{"compound": "Mo3Co", "space_group": "Pm-3n", "method": "HSE12s", "remark": "doubtful", "volume of the unit cell (8 atoms) [Å³]": 118.6}
{"compound": "K4AuHCl2", "space_group": "P2/m, no. 10", "method": "r2SCAN meta-GGA", "cell volume [Å³]": 250.6, "number of atoms in the cell": 8}
{"compound": "SnCu", "space_group": "Cmcm, no. 63", "method": "DFT-LDA", "unit-cell volume (Z = 4) [Å³]": 139.8}
{"compound": "HfZrN", "space_group": "Cmmm", "method": "HISS", "unit cell volume (Z = 4) [Å³]": 187.1, "volume per atom [Å³]": 15.60}
{"compound": "HfNi2Si2", "space_group": "I4/mmm, no. 139", "method": "rSCAN", "volume of the unit cell (Z = 2) [Å³]": 133.1}
{"compound": "K2CdGeSe3S", "space_group": "Cmm2, no. 35", "method": "PET-OMat-S (machine-learned potential)", "volume of the conventional unit cell (32 atoms) [Å³]": 906.4}
{"compound": "HfCu4Ga", "space_group": "F-43m, no. 216", "method": "DFT-LDA", "unit cell volume [Å³]": 311.7, "number of formula units Z": 4}
{"compound": "K3ICl2", "space_group": "P-3m1, no. 164", "method": "r2SCAN+rVV10", "unit-cell volume [Å³]": 205.0, "number of atoms in the cell": 6}
{"compound": "Mg2SSe", "space_group": "P4/mmm, no. 123", "method": "DFT (PBEsol)", "cell volume [Å³]": 75.23, "number of formula units Z": 1, "volume per atom [Å³]": 18.81}
{"compound": "Ba2La2Bi3", "space_group": "R-3m, no. 166", "method": "r2SCAN meta-GGA", "cell volume (hexagonal axes) [Å³]": 955.7, "number of atoms in the cell": 21}
{"compound": "Zr3FeZn2", "space_group": "P4/mmm, no. 123", "method": "r2SCAN meta-GGA", "unit cell volume (6 atoms) [Å³]": 106.8}
{"compound": "Li3Pb", "space_group": "Fm-3m, no. 225", "method": "DFT (PBE)", "conventional cell volume [Å³]": 309.3, "number of atoms in the cell": 16, "volume per atom [Å³]": 19.33}